Nb4WMo in P-3m1 by r2SCAN+SOC => cell volume 102.6 Å³, number of formula units Z 1
Ca2Ga3Ge in Cm by DFT-HSE06 => cell volume 259.0 Å³, number of formula units Z 2, volume per atom 21.59 Å³
TaWMo2 in P2/m by PET-MAD-S 1.6 (machine-learned potential) => cell volume 65.12 Å³, number of atoms in the cell 4
HgPb2SnS4 in P2/m by DFT-PBE => cell volume 202.7 Å³, number of formula units Z 1, volume per atom 25.33 Å³
In4HfO8 in C2/m by DFT-r2SCAN => cell volume (Z = 2) 381.1 Å³, volume per atom 14.66 Å³
In5AlNP5 in Cm by PET-MAD-S 1.6 (machine-learned potential) => cell volume (Z = 2) 549.2 Å³, volume per atom 22.88 Å³
AlTlSb2 in I-42d by DFT (LDA) => cell volume (Z = 4) 507.8 Å³, volume per atom 31.74 Å³
germanium (Ge) by DFT-r2SCAN => cell volume (8 atoms) 183.0 Å³
osmium digermanide (OsGe2) in C2/m by DFT-r2SCAN => cell volume 188.6 Å³, number of formula units Z 4
NiCu3 in Pmmm by DFT-PBEsol => cell volume 44.09 Å³, number of atoms in the cell 4
SrHfSnS5 in P2_1/m by DFT-r2SCAN => cell volume (64 atoms) 1512 Å³
beta-germanium nitride in P6_3/m by DFT-PBEsol => cell volume 173.0 Å³, number of formula units Z 2
TaVS5 in I4mm by PET-MAD-S 1.6 (machine-learned potential) => cell volume (14 atoms) 442.2 Å³
PdAg2Ga in Fmmm by DFT-PBEsol => cell volume 502.5 Å³, number of formula units Z 8
Tl2FeSbO6 in P1 by r2SCAN+U => cell volume 129.0 Å³, number of atoms in the cell 10
Ag4Ni in Fmmm by DFT-HSE06 => cell volume 323.6 Å³, number of formula units Z 4, volume per atom 16.18 Å³
NaGeTaO5 in C2/c by DFT-PBE => cell volume (32 atoms) 423.3 Å³, volume per atom 13.23 Å³
Zr3MoN6 in Cmc21 by DFT-PBEsol => cell volume 486.5 Å³, number of atoms in the cell 40, volume per atom 12.16 Å³
WFe2Ni5 in I4/mmm by DFT-PBEsol => cell volume (16 atoms) 178.7 Å³
antifluorite potassium oxide by r2SCAN+U => cell volume (Z = 4) 257.8 Å³, volume per atom 21.48 Å³
NbP2 in C2/m by AM05 => cell volume 185.8 Å³, number of atoms in the cell 12
BaAl2HfO6 in P4/mmm by PET-OMAD-S (machine-learned potential) => cell volume (Z = 1) 103.6 Å³, volume per atom 10.36 Å³
YIrAl in Pnma by revTPSS => cell volume (Z = 4) 226.1 Å³
CuGa2AsTe2 in F222 by optPBE-vdW => cell volume (24 atoms) 652.4 Å³
L12-ordered NiPt3 by DFT (LDA) => cell volume 54.67 Å³, number of atoms in the cell 4, volume per atom 13.67 Å³
Cu2Al2Te3Se in C2 by r2SCAN+rVV10 => cell volume 408.5 Å³, number of formula units Z 2
MgAu2SiSe4 in I-42m by PET-OMat-S (machine-learned potential) => cell volume (Z = 2) 408.2 Å³
Ta2CoRu3 in R-3m by DFT-PBEsol => cell volume (hexagonal axes, Z = 3) 258.8 Å³
NaMnSb in P4/nmm by DFT-PBEsol (remark: not the ground state) => cell volume 149.9 Å³, number of atoms in the cell 6, volume per atom 24.99 Å³
Y2Cu2Se in P-6m2 by DFT-r2SCAN => cell volume 107.1 Å³, number of formula units Z 1, volume per atom 21.41 Å³
Ti2PdSi2 in Immm by MS1 => cell volume (10 atoms) 149.2 Å³
Ni2Ge in P63/mmc by revTPSS => cell volume 66.97 Å³, number of atoms in the cell 6